Simulation summary

- ordered VSe1.5S0.5 [No. 187]: r2SCAN+rVV10 V/N 19.8 Å³ per atom